Compound & Space group & Functional & Heat of formation [eV/atom] \\
\hline
tetragonal potassium hexabromoselenate (K2SeBr6) & No. 128 & r2SCAN+rVV10 & -1.01 \\